Computed values

According to HSE06+SOC, valence-band holes in Al2 Te4 Zn1 (space group I4̄, no. 82) has a Seebeck coefficient at 300 K and a carrier concentration of 1e+18 cm⁻³ of 483 μV/K, a Seebeck coefficient at 300 K and a carrier concentration of 1e+19 cm⁻³ of 293 μV/K, a Seebeck coefficient at 300 K and a carrier concentration of 1e+20 cm⁻³ of 130 μV/K and a Seebeck coefficient at 300 K and a carrier concentration of 1e+21 cm⁻³ of 40 μV/K.
According to r2SCAN+rVV10, CrSeS (space group P-6m2) has a dE_g/dP of 21.9 meV/GPa, a computed V(dE_g/dV) of -0.68 eV, a computed rate of change of the minimum vertical gap with the natural logarithm of volume of -0.77 eV, a d ln μ/d ln V of the magnetic moment μ of 0.65 and a bulk modulus under hydrostatic loading of 30.9 GPa.
At the DFT-PBEsol level, Mo1 Nb1 Si4 (space group C2/m, no. 12) (at a pressure of 3 GPa) shows a volume of 13.7 Å3/atom.
At the r2SCAN+rVV10 level, Ba2MgZrSe5 (space group Cmc21) shows a Zr a-axis RMS displacement at 298 K of 0.115 Å, a √⟨u_b²⟩ of Zr at 298 K of 0.097 Å, a Zr c-axis RMS displacement at 298 K of 0.116 Å, a Se a-axis RMS displacement at 298 K of 0.098 Å, a √⟨u_b²⟩ of Se at 298 K of 0.103 Å and a Se c-axis RMS displacement at 298 K of 0.107 Å.
At the rVV10 level, Cl1 Mo1 Ru1 S4 (space group P4/nmm, no. 129) shows a D_calc of 3.593 g/cc, a nearest-neighbor distance averaged over all atoms of 2.270 Å, a lattice parameter along the a axis of 8.056 Å, a unit-cell edge length c of 5.137 Å and a ⟨d⟩ from the Ru site to its 5 NNs of 2.360 Å.
At the r2SCAN with HSE06 band edges level, a nitrogen vacancy defect in Mg1 N2 Zr1 (space group I4₁/amd, no. 141) (under the most favorable growth conditions for the defect) (remark: further charges may be stable) shows a formation energy with the Fermi level at midgap of -0.56 eV.
According to r2SCAN+rVV10, Ag1 P1 Rb2 S4 (space group P1̄, no. 2) has an electron density-of-states effective mass of 1.6 m₀, a conduction-band effective DOS at 300 K of 5.2e+19 cm⁻³, a splitting between the lowest and second-lowest conduction bands of 0.12 eV, an effective mass of a hole (m*h) of 2.6 m₀, a hole density-of-states effective mass of 3.8 m₀ and a valence band effective density of states Nv at 300 K of 1.8e+20 cm⁻³.
At the PET-MAD-S 1.6 (machine-learned potential) level, Cl6 Cs2 Ir1 Li1 (space group Fm3̄m, no. 225) shows a frequency of the lowest Γ-point optical mode (negative values denote imaginary frequencies) of 62.22 cm-1.
At the DFT-r2SCAN level, Au3 Fe1 Pd4 (space group P4/mmm, no. 123) shows an unscreened Drude plasma energy of 5.16 eV, a lowest bare plasma energy over all polarisations of 4.89 eV, a plasmonic FOM (−Re ε/Im ε) at 633 nm of 0.56, a total solar absorptance of an opaque surface of 32 %, a visible light transmission (VLT) through a 10 nm film of 22 % and a width of the energy range where the principal components of Re ε differ in sign of 0.00 eV.
At the DFT-r2SCAN level, YNiRu2B (space group P4/mmm) shows a Re εr at 633 nm wavelength of 3.2 and an Im(ε) at 633 nm of 22.
According to r2SCAN+U, Cr1 O7 Rb1 V2 (space group P2/c, no. 13) (calculated at 600 K) has a cubic anharmonic force as a percentage of the harmonic force at classical thermal displacements of 20, a % of heat-carrying phonon scattering from 4ph processes of 16 and a percent of lattice heat conduction due to interband phonon tunneling of 23.
At the DFT-r2SCAN level, NiP2 (space group Pnnm) shows an avg. Im ε_inter for λ from 800 to 2500 nm of 11.
According to WC, C1 Nb1 Ti1 (space group P4/nmm, no. 129) (remark: doubtful: it includes the strain energy of another functional's geometry) has an enthalpy of formation of -0.53 eV/atom.
According to DFT-r2SCAN, Co1 Ga10 La3 (space group Pmmm, no. 47) has a minimum Ga–Ga interatomic distance of 2.44 Å, a Co–Ga nearest-neighbor distance of 2.48 Å and a La–Ga nearest-neighbor distance of 3.19 Å.
At the DFT-r2SCAN level, ErPtGa (space group Pnma) shows an occupation n_4p per Ga atom of 2.3 and a centre of gravity of the occupied Ga 4p states with respect to the Fermi energy of -3.06 eV.
According to DFT-r2SCAN, the (001) Ba2 La2 O5 surface (space group P2₁/c, no. 14) has a surface energy per unit area of 0.77 J m⁻².